Compound, Symmetry, System, Method, Remark, Result, lab value
monoclinic La₂MgPdO₆, P2₁/c, valence-band holes, HSE06 + SOC, -, Seebeck coefficient at 900 K and a carrier concentration of 1e+18 cm⁻³ 825 μV K⁻¹; Seebeck coefficient at 900 K and a carrier concentration of 1e+19 cm⁻³ 627 μV K⁻¹; Seebeck coefficient at 900 K and a carrier concentration of 1e+20 cm⁻³ 429 μV K⁻¹; Seebeck coefficient at 900 K and a carrier concentration of 1e+21 cm⁻³ 232 μV K⁻¹, -
Lu, R-3m, -, r²SCAN, -, ΔE_f 0.01 eV atom⁻¹, -
monoclinic C₇H₅FeNO₅, P2₁/c, -, r²SCAN+rVV10, -, magnetization 0.26 T, -
Sc2CoAu, P4/mmm, -, r²SCAN, -, ratio of absorption cross-section to particle volume for a small sphere suspended in water at wavelengths of 400 to 700 nm 17 μm²/μm³; ratio of absorption cross-section to particle volume for a small sphere suspended in water at wavelengths of 700 to 1350 nm 9.8 μm²/μm³, -
tetragonal Pt₇SnGe₂, I4/mmm, -, r²SCAN, -, spectral width of the indefinite-permittivity range 0.00 eV; ⟨ε_2^inter⟩ (800–2500 nm) 35, -
monoclinic C₁₁H₁₅NO₂, P2₁, -, r²SCAN+rVV10, -, energy above the hull (EAH) 166 meV per atom; crystal binding energy relative to isolated atoms 4.69 eV atom⁻¹; calculated density 1.37 g/cm3, -
monoclinic Rh₅Zn, C2/m, -, r²SCAN, -, mean atomic volume 13.7 Å³ per atom, -
trigonal FrK₂I₃, P-3m1, -, r²SCAN+rVV10, -, calculated minimum direct band gap 4.18 eV; calculated fundamental gap including spin–orbit effects 3.86 eV; calculated lowest direct bandgap including spin-orbit interaction 3.86 eV, -
orthorhombic GeCSn₆, Cmm2, -, GFN1-xTB (tight binding), without LO-TO splitting, maximum zone-center phonon frequency (no LO-TO splitting) 489 cm⁻¹, -
hexagonal Zr₃NiAuCuAl₃, P-6, -, r²SCAN, -, ΔE_f -0.65 eV atom⁻¹, -
hexagonal cobalt arsenide, P6₃/mmc, -, r²SCAN, -, ΔE_f -0.17 eV atom⁻¹, "CoAs (CoP type, Pnma): formation enthalpy = -13.6 kcal/mol (298 K)"
BaAlSi, P-6m2, -, r²SCAN, -, lightness in the CIE L*a*b* color space 67; a* value -1; b* value 1; chroma C* 1, -